First-principles data

compound  symmetry  theory  remark  total moment μ_tot [μB per formula unit]
Cu26OTe20  Pm, No. 6  r²SCAN  -  0.00
Fe3GaB  Pm-3m  PBEsol  doubtful; another spin order may be lower  4.10
PtMgLi2  Fm-3m, No. 225  PBE  -  0.00
TlAuSe2  P4/mbm  r²SCAN+rVV10  -  0.00
Hg3Te2Br2  I213, No. 199  HSE06+D3  -  0.00
pyrochlore Ti2Yb2O7  -  r²SCAN  -  2.00
Cu2Ni5Cr  I4/mmm, No. 139  WC  -  1.52
ZnOHF  R3m, No. 160  r²SCAN+rVV10  -  0.00
Tm2O3  Ia-3, No. 206  HSE06  4f moments left out  0.00
AlCr2VO6  R3  r²SCAN+U  -  2.0
PdCuAgO2  C2/m, No. 12  r²SCAN  -  0.00
MnCd2O3  Immm, No. 71  r²SCAN  -  0.00
InW17As2  P4/nmm, No. 129  r²SCAN  -  0.00
RbRuHF6  P1, No. 1  r²SCAN  -  0.00
NiScGe  Pnma, No. 62  r²SCAN  -  0.00
CoCu2Ba2O2Se2  I4/mmm, No. 139  SCAN+rVV10  another spin order may be lower  2.72